DFT results

With PBEsol+DMFT, we obtain for Ti₈GaN₄ in I4/m a linear specific heat coefficient γ of 22.09 mJ/(mol K²). Calculations on NaC₆O₂Br₄ in P2₁/c with r²SCAN+rVV10 yield a phonon entropy at 50 K of 47 J/(mol K), a phonon entropy at 100 K of 112 J/(mol K), a phonon entropy at 200 K of 214 J/(mol K), a phonon entropy at 298 K of 292 J/(mol K), a phonon entropy at 600 K of 463 J/(mol K) and a phonon entropy at 1000 K of 610 J/(mol K). Calculations on Ca3MgPd2Ag in Cmcm with r²SCAN, quasi-harmonic to first order, at constant pressure, with the electrons' part, if any yield a constant-pressure heat capacity Cp at 300 K computed with the r2SCAN functional of 173.6 J/(mol K). Calculations on YPdSi in Imm2 with DFT (r2SCAN) yield an E above hull of 6 meV per atom, a cohesive energy of 5.34 eV atom⁻¹, a density of states at the Fermi level of 0.35 per eV per atom, a γ_band of 2.46 mJ/(mol K²) and a crystal density of 6.59 g/cm^3. Calculations on Cr₃Ga in Fm-3m with PBEsol+DMFT yield a linear specific heat coefficient γ of 15.920 mJ/(mol K²). With DFT (r2SCAN), we obtain for SrBiO2I in Cmcm a Cv(50 K) of 43.5 J/(mol K), a Cv(100 K) of 70.5 J/(mol K), a Cv(200 K) of 99.0 J/(mol K), a Cv(298 K) of 110.5 J/(mol K), a Cv(600 K) of 120.5 J/(mol K) and a Cv(1000 K) of 123.0 J/(mol K). With DFT (r2SCAN), we obtain for Zr₆CrSi₂ in P-62m an E above hull of 136 meV per atom, a cohesive energy of 5.63 eV atom⁻¹, a density of states at the Fermi level of 0.79 per eV per atom, a γ_band of 16.83 mJ/(mol K²) and a crystal density of 6.07 g/cm^3. Calculations on CeVO3 in P21/c with r²SCAN+U yield a phonon entropy at 50 K of 6.5 J/(mol K), a phonon entropy at 100 K of 24.5 J/(mol K), a phonon entropy at 200 K of 66.0 J/(mol K), a phonon entropy at 298 K of 102.0 J/(mol K), a phonon entropy at 600 K of 179.0 J/(mol K) and a phonon entropy at 1000 K of 240.0 J/(mol K). Experimentally, CeVO3 (Pnma) has a standard entropy of 116.7 J/(mol K) (298 K). With r²SCAN+rVV10, we obtain for GeTe₂F₁₂ in Pnnm a phonon entropy at 50 K of 50 J/(mol K), a phonon entropy at 100 K of 130 J/(mol K), a phonon entropy at 200 K of 274 J/(mol K), a phonon entropy at 298 K of 387 J/(mol K), a phonon entropy at 600 K of 620 J/(mol K) and a phonon entropy at 1000 K of 802 J/(mol K). Calculations on Sr₃Al₂P₄ in Pnnm with r²SCAN+rVV10 yield a phonon entropy at 50 K of 22.5 J/(mol K), a phonon entropy at 100 K of 78.3 J/(mol K), a phonon entropy at 200 K of 182.7 J/(mol K), a phonon entropy at 298 K of 259.2 J/(mol K), a phonon entropy at 600 K of 407.7 J/(mol K) and a phonon entropy at 1000 K of 520.2 J/(mol K). Calculations on GeP₄ in P2₁/c with DFT (r2SCAN) yield an E above hull of 145 meV per atom, a cohesive energy of 3.35 eV atom⁻¹, a density of states at the Fermi level of 0.19 per eV per atom, a γ_band of 2.20 mJ/(mol K²) and a crystal density of 3.30 g/cm^3. With r²SCAN+U, we obtain for MnFeF5·2H2O in Imma a Cv(50 K) of 44 J/(mol K), a Cv(100 K) of 105 J/(mol K), a Cv(200 K) of 185 J/(mol K), a Cv(298 K) of 224 J/(mol K), a Cv(600 K) of 264 J/(mol K) and a Cv(1000 K) of 285 J/(mol K). Calculations on HoCo₆Ge₆ in P6/mmm with DFT (r2SCAN) yield an E above hull of 73 meV per atom, a density of states at the Fermi level of 0.23 per eV per atom, a γ_band of 7.2 mJ/(mol K²), a crystal density of 9.19 g/cm^3 and a total magnetic moment μ_tot excluding 4f electrons of 0.00 μB per formula unit. With PBEsol+DMFT, we obtain for Ta₂VN₃ in R32 a linear specific heat coefficient γ of 0.630 mJ/(mol K²). Calculations on TiPdIn₂ in P4/mmm with DFT (r2SCAN) yield an E above hull of 36 meV per atom, a cohesive energy of 3.81 eV atom⁻¹, a density of states at the Fermi level of 0.41 per eV per atom, a γ_band of 3.92 mJ/(mol K²) and a crystal density of 8.71 g/cm^3. Calculations on La₃Al in Pmmn with DFT (r2SCAN) yield an E above hull of 26 meV per atom, a cohesive energy of 4.08 eV atom⁻¹, a density of states at the Fermi level of 1.06 per eV per atom, a γ_band of 10.00 mJ/(mol K²) and a crystal density of 6.00 g/cm^3. In experiments on La3Al (hexagonal, P63/mmc), the density is 5.971 g/cm³ (X-ray density).